Calculated properties

Compound; Space group; Case; Functional; Remark; Effective mass of electrons [mₑ]
TiSiC2; P-4m2, #115; +1% (110) biaxial strain; DFT-PBEsol; -; 0.49
AlBAs2; P3m1, #156; -; RPBE; doubtful: the gap is so narrow that the bands may be inverted; 0.09
w-aluminium nitride; -; -4.5% [11-20] uniaxial strain; DFT-PBE; -; 0.30
ordered In0.5Al0.5P; P3m1, #156; -; DFT (LDA); -; 0.35
InAlS2; I-42d; -; DFT-r2SCAN; -; 0.46
ZnSnS2; P-4m2, #115; -; SCAN; doubtful: the gap is so narrow that the bands may be inverted; 0.35
layered LiCoO2; R-3m; -3% biaxial strain in the (10-10) plane, other dimensions held; WC; -; 1.51
akimotoite (magnesium metasilicate); R-3, #148; -; DFT-PBEsol; -; 0.39